Calculated properties

Compound  Symmetry  Functional  CBM effective mass [mₑ]
actinium magnesium vanadium nitride AcMg2VN4  Pmn2_1, orthorhombic  r2SCAN  3.00